According to r2SCAN+SOC, NpN (P6₃mc, hexagonal) (remark: another spin order may be lower) has a net moment per formula unit of 3.83 μB.

According to rVV10, C5H13Cl3N2Mn (P21) (remark: another spin order may be lower) has a net magnetic moment of 5.00 μB/formula unit.